First-principles data

Compound	Symmetry	Method	Remark	Result
amorphous Ta2O5–La2O3–HfO2 (29.1 mol% Ta2O5, 28.3 mol% La2O3, 42.5 mol% HfO2)	-	r2SCAN+rVV10	a learned potential made the glass	density 7.736 g/cm³; Young's modulus 100 GPa; mean coordination of the cations 6.47; mean bond length 2.228 Å; formation energy -3.52 eV/atom
YPdMgGe2	I-4m2	DFT-r2SCAN	-	density 6.435 g/cm³; mean distance to the nearest neighbour 2.633 Å; lattice constant a 4.092 Å; lattice constant c 11.24 Å; mean distance from the Mg site to its 4 nearest neighbours 2.599 Å
Ti2TaVN6	P-4m2	DFT-r2SCAN	-	density 6.38 g/cm³; energy above competing phases 95 meV/atom; cohesive energy 6.39 eV/atom; states at Fermi level 0.27 per eV per atom
MgScGaSe4	P222	DFT-HSE06	-	density 3.906 g/cm³; mean distance to the nearest neighbour 2.471 Å; lattice constant a 5.390 Å; lattice constant b 5.981 Å; lattice constant c 5.997 Å; mean distance from Sc to its 4 nearest neighbours 2.584 Å